Computed values

* zinc-blende copper(I) bromide: DFT (PBE) unit cell volume (8 atoms) 187.8 Å³
* CrB in Cmcm: vdW-DF2 volume of the conventional unit cell (Z = 4) 69.52 Å³
* cubic In2Mn21P6 in No. 225: DFT (PBE) unit cell volume (116 atoms) 1418 Å³
* double perovskite Ba2DyO6Sb: DFT (PBEsol) unit cell volume 593.2 Å³, number of formula units Z 4